MgZn2CdSSeTe2 [P1] by DFT-PBEsol => cell volume (16 atoms) 423.2 Å³, volume per atom 26.45 Å³
α-quartz silicon(IV) oxide [P3221, No. 154] by PBE+D3 => cell volume (Z = 3) 115.2 Å³